Simulation summary

| Formula | Symmetry | Method | Calculated band gap [eV] |
|---|---|---|---|
| YIn(BO3)2 | R-3 | evGW0 | 7.04 |
| LaAgOSe | P4/nmm | DFT-HSE06 | 2.18 |